{"compound": "YNbGa", "space_group": "P4/nmm", "method": "r2SCAN meta-GGA", "imaginary part of the interband dielectric function at 3 eV": 14, "imaginary part of the interband dielectric function at 5 eV": 6.3}
{"compound": "ZrP2Se", "space_group": "Pm", "method": "r²SCAN+rVV10", "imaginary part of the interband dielectric function at 0.5 eV": 0.00, "imaginary part of the interband dielectric function at 0.75 eV": 0.02, "imaginary part of the interband dielectric function at 1 eV": 1.2, "imaginary part of the interband dielectric function at 1.25 eV": 19, "imaginary part of the interband dielectric function at 1.5 eV": 22, "imaginary part of the interband dielectric function at 2 eV": 12}
{"compound": "SrMg3In4", "space_group": "P4/mmm", "method": "r2SCAN meta-GGA", "imaginary part of the interband dielectric function at 0.5 eV": 111, "imaginary part of the interband dielectric function at 0.75 eV": 67, "imaginary part of the interband dielectric function at 1 eV": 53, "imaginary part of the interband dielectric function at 1.25 eV": 32, "imaginary part of the interband dielectric function at 1.5 eV": 21, "imaginary part of the interband dielectric function at 2 eV": 12}
{"compound": "ordered Ta0.5Nb0.5Au", "space_group": "Pmma", "method": "r2SCAN meta-GGA", "imaginary part of the interband dielectric function at 3 eV": 16, "imaginary part of the interband dielectric function at 5 eV": 11}
{"compound": "Ag2Au8Al", "space_group": "C2/m", "method": "r2SCAN meta-GGA", "imaginary part of the interband dielectric function at 0.5 eV": 100, "imaginary part of the interband dielectric function at 0.75 eV": 57, "imaginary part of the interband dielectric function at 1 eV": 27, "imaginary part of the interband dielectric function at 1.25 eV": 13, "imaginary part of the interband dielectric function at 1.5 eV": 7.5, "imaginary part of the interband dielectric function at 2 eV": 3.9}
{"compound": "NiRh3Ga4", "space_group": "Fmmm", "method": "r2SCAN meta-GGA", "imaginary part of the interband dielectric function at 0.5 eV": 31, "imaginary part of the interband dielectric function at 0.75 eV": 24, "imaginary part of the interband dielectric function at 1 eV": 16, "imaginary part of the interband dielectric function at 1.25 eV": 14, "imaginary part of the interband dielectric function at 1.5 eV": 13, "imaginary part of the interband dielectric function at 2 eV": 12}
{"compound": "ScAu5", "space_group": "C2/m", "method": "r2SCAN meta-GGA", "imaginary part of the interband dielectric function at 0.5 eV": 69, "imaginary part of the interband dielectric function at 0.75 eV": 54, "imaginary part of the interband dielectric function at 1 eV": 38, "imaginary part of the interband dielectric function at 1.25 eV": 23, "imaginary part of the interband dielectric function at 1.5 eV": 16, "imaginary part of the interband dielectric function at 2 eV": 13}
{"compound": "TaNb2Zn", "space_group": "P4/mmm", "method": "r2SCAN meta-GGA", "imaginary part of the interband dielectric function at 0.5 eV": 54, "imaginary part of the interband dielectric function at 0.75 eV": 51, "imaginary part of the interband dielectric function at 1 eV": 46, "imaginary part of the interband dielectric function at 1.25 eV": 46, "imaginary part of the interband dielectric function at 1.5 eV": 39, "imaginary part of the interband dielectric function at 2 eV": 24}
{"compound": "Y3Cu2Zn", "space_group": "P-3m1", "method": "r2SCAN meta-GGA", "imaginary part of the interband dielectric function at 0.5 eV": 54, "imaginary part of the interband dielectric function at 0.75 eV": 44, "imaginary part of the interband dielectric function at 1 eV": 31, "imaginary part of the interband dielectric function at 1.25 eV": 16, "imaginary part of the interband dielectric function at 1.5 eV": 9.9, "imaginary part of the interband dielectric function at 2 eV": 9.7}
{"compound": "LaIr2As2", "space_group": "P4/nmm", "method": "r2SCAN meta-GGA", "imaginary part of the interband dielectric function at 0.5 eV": 51, "imaginary part of the interband dielectric function at 0.75 eV": 21, "imaginary part of the interband dielectric function at 1 eV": 17, "imaginary part of the interband dielectric function at 1.25 eV": 19, "imaginary part of the interband dielectric function at 1.5 eV": 20, "imaginary part of the interband dielectric function at 2 eV": 17}
{"compound": "YAu8Zn2", "space_group": "C2/m", "method": "r2SCAN meta-GGA", "imaginary part of the interband dielectric function at 3 eV": 8.5, "imaginary part of the interband dielectric function at 5 eV": 5.7}
{"compound": "BaSbAs", "space_group": "Amm2", "method": "r²SCAN+rVV10", "imaginary part of the interband dielectric function at 3 eV": 6.5, "imaginary part of the interband dielectric function at 5 eV": 8.1}
{"compound": "La2Pd6Au", "space_group": "P-3m1", "method": "r2SCAN meta-GGA", "imaginary part of the interband dielectric function at 3 eV": 15, "imaginary part of the interband dielectric function at 5 eV": 7.9}
{"compound": "Nb14WSb", "space_group": "Cmmm", "method": "r2SCAN meta-GGA", "imaginary part of the interband dielectric function at 3 eV": 19, "imaginary part of the interband dielectric function at 5 eV": 16}
{"compound": "Ti4CuGaC2", "space_group": "P-6m2", "method": "r2SCAN meta-GGA", "imaginary part of the interband dielectric function at 3 eV": 15, "imaginary part of the interband dielectric function at 5 eV": 11}
{"compound": "LaRh6As4", "space_group": "P-6m2", "method": "r2SCAN meta-GGA", "imaginary part of the interband dielectric function at 3 eV": 15, "imaginary part of the interband dielectric function at 5 eV": 9.5}
{"compound": "Sr2Rh2CuGe3", "space_group": "Amm2", "method": "r2SCAN meta-GGA", "imaginary part of the interband dielectric function at 3 eV": 11, "imaginary part of the interband dielectric function at 5 eV": 6.7}
{"compound": "AuZn8", "space_group": "I4/mmm", "method": "r2SCAN meta-GGA", "imaginary part of the interband dielectric function at 3 eV": 8.2, "imaginary part of the interband dielectric function at 5 eV": 2.5}
{"compound": "Mg3Ru2IrSn3", "space_group": "P-62m", "method": "r2SCAN meta-GGA", "imaginary part of the interband dielectric function at 0.5 eV": 55, "imaginary part of the interband dielectric function at 0.75 eV": 61, "imaginary part of the interband dielectric function at 1 eV": 32, "imaginary part of the interband dielectric function at 1.25 eV": 16, "imaginary part of the interband dielectric function at 1.5 eV": 17, "imaginary part of the interband dielectric function at 2 eV": 14}
{"compound": "Ca2Au4InGe3", "space_group": "P-4m2", "method": "r2SCAN meta-GGA", "imaginary part of the interband dielectric function at 3 eV": 12, "imaginary part of the interband dielectric function at 5 eV": 6.5}
{"compound": "ZrGaSi", "space_group": "Cmcm", "method": "r2SCAN meta-GGA", "imaginary part of the interband dielectric function at 3 eV": 21, "imaginary part of the interband dielectric function at 5 eV": 12}
{"compound": "MgCu2Au8", "space_group": "C2/m", "method": "r2SCAN meta-GGA", "imaginary part of the interband dielectric function at 0.5 eV": 79, "imaginary part of the interband dielectric function at 0.75 eV": 53, "imaginary part of the interband dielectric function at 1 eV": 23, "imaginary part of the interband dielectric function at 1.25 eV": 11, "imaginary part of the interband dielectric function at 1.5 eV": 6.7, "imaginary part of the interband dielectric function at 2 eV": 5.9}
{"compound": "CaPd4Al3", "space_group": "R-3m", "method": "r2SCAN meta-GGA", "imaginary part of the interband dielectric function at 0.5 eV": 93, "imaginary part of the interband dielectric function at 0.75 eV": 36, "imaginary part of the interband dielectric function at 1 eV": 19, "imaginary part of the interband dielectric function at 1.25 eV": 13, "imaginary part of the interband dielectric function at 1.5 eV": 13, "imaginary part of the interband dielectric function at 2 eV": 10}
{"compound": "Mg3RhAg2", "space_group": "P-3m1", "method": "r2SCAN meta-GGA", "imaginary part of the interband dielectric function at 3 eV": 8.1, "imaginary part of the interband dielectric function at 5 eV": 3.3}